Q: What does the study of a defect in HSE06 (with r2SCAN+rVV10's lattice and size correction) give for substitutional Cr on the Si site (Cr<sub>Si</sub>) in Ag<sub>2</sub>HgSiTe<sub>2</sub>Se<sub>2</sub> (C2)?
A: The E<sub>A</sub> − E<sub>VBM</sub> of the defect (HSE06) is 0.39 eV and the HSE06 energy separation between the deepest defect level and the nearest band edge is 0.39 eV.